BaMgGa3 (space group I-4m2) was studied in AM05, where its conventional cell volume (10 atoms) equals 231.1 Å³.
Within DFT (r2SCAN), HfMoNb<sub>4</sub> (space group Pmma, No. 51) is found to have a cell volume (12 atoms) of 218.0 Å³ and a volume per atom of 18.17 Å³.
Al<sub>2</sub>CaGa (space group Pnma, No. 62) was studied in DFT (PBEsol), where its volume of the conventional unit cell equals 341.2 Å³ and its number of formula units Z equals 4.
LiCl (space group I4/mmm) was studied in r²SCAN+D4, where its volume of the unit cell equals 159.6 Å³ and its number of formula units Z equals 4.
Mn3AlC (space group Pm-3m) was studied in DFT (r2SCAN), where its volume of the conventional unit cell equals 62.00 Å³ and its number of atoms in the cell equals 5.
CdCo16Ge7O32 (space group Cm) was studied in hybrid DFT (HSE06), where its volume of the conventional unit cell equals 1174 Å³, its number of formula units Z equals 2 and its volume per atom equals 10.48 Å³.
Within r²SCAN+rVV10, Os<sub>3</sub>Si (space group Fm-3m, No. 225) is found to have a cell volume of 219.6 Å³ and a number of atoms in the cell of 16.
Within r²SCAN+rVV10, LaIn3 (space group Pm-3m) is found to have a unit cell volume (4 atoms) of 106.3 Å³.
4H-stannic sulfide (space group P6<sub>3</sub>mc, No. 186) was studied in optB86b-vdW, where its conventional cell volume equals 138.6 Å³, its number of formula units Z equals 2 and its volume per atom equals 23.10 Å³.
MnFe<sub>2</sub>O<sub>4</sub> (manganous ferrite) (space group Imma, No. 74) was studied in r²SCAN+U, where its cell volume V equals 306.9 Å³ and its number of formula units Z equals 4.
Within PET-MAD-S 1.6 (machine-learned potential), AsCo<sub>2</sub>SbTe<sub>2</sub> (space group P2<sub>1</sub>, No. 4) is found to have a cell volume (Z = 2) of 230.3 Å³.
HfZr<sub>3</sub> (space group Pm-3m, No. 221) was studied in DFT (PBEsol), where its cell volume V equals 88.27 Å³, its number of atoms in the cell equals 4 and its volume per atom equals 22.07 Å³.